First-principles data

formula & symmetry & case & functional & result & experimental value \\
\hline
ordered Mg$_{0.75}$Hg$_{0.25}$Te & P-43m & +3% uniaxial strain along [001], other dimensions held & DD-RSH-CAM & computed electronic band gap 2.20 eV & - \\
BiFeO$_{3}$ & R-3c & - & r2SCAN+U & net spin moment 0.00 μB/atom & BiFeO3 (perovskite): saturation moment per atom 0.01 μB (in a saturating field, 5 K, weak ferromagnetism of canted antiferromagnet, epitaxial film, SQUID magnetometry) \\
RbTlS & P3m1 & - & DFT-r2SCAN & lowest zone-center optical phonon frequency (negative if imaginary) 62.89 cm^-1; directionally averaged lattice thermal conductivity κ$_{L}$ at 300 K 1.146 W/m·K; phonon thermal conductivity perpendicular to the c-axis at 300 K 1.246 W/m·K; κ$_{L}$ along the c axis at 300 K 0.947 W/m·K; Tr(κ$_{L}$)/3 at 300 K with zero isotopic mass variance 1.148 W/m·K & - \\
Sr5N2SeS & Cm & - & HLE17 & average electron effective mass 0.36 m_e & - \\
V$_{3}$Ga & Cmcm & - & DFT-r2SCAN & lightness in the CIE L*a*b* color space 79; color coordinate a* 3; b* -1; CIELAB chroma 3 & - \\
C$_{12}$H$_{13}$N$_{5}$O$_{2}$S & P-1 & - & r2SCAN+rVV10 & ⟨V$_{Bader}$⟩(C) 8.9 Å³; ⟨V$_{Bader}$⟩(H) 5.8 Å³; ⟨V$_{Bader}$⟩(O) 15.5 Å³; ⟨V$_{Bader}$⟩(N) 14.0 Å³; ⟨V$_{Bader}$⟩(S) 31.8 Å³ & - \\
AlRhF$_{6}$ & R-3 & +1.5% uniaxial strain along [1-100] & GLLB-SC & computed electronic band gap 3.56 eV & - \\
LaMn$_{4}$Si$_{2}$ & P4$_{2}$/mnm & - & DFT-r2SCAN & C11 140 GPa; C12 52.8 GPa; C13 45.4 GPa; C33 154 GPa; C44 77.7 GPa; C66 75.0 GPa & - \\
V$_{5}$Fe$_{2}$ & C2/m & - & DFT-r2SCAN & C46 -5.0 GPa & - \\
Ge (100) covered by Zr$_{2}$Cu & - & - & DFT-r2SCAN & specific interfacial energy -0.93 J m-2 & - \\
alpha-HfMo$_{2}$O$_{8}$ & - & H interstitial defect, in the growth that favours it most & r2SCAN+rVV10 with HSE06 band edges & defect formation energy with E$_{F}$ halfway between the VBM and CBM -0.17 eV & - \\
ZnTiN$_{2}$ & I-42d & - & GLLB-SC & computed electronic band gap 3.20 eV & - \\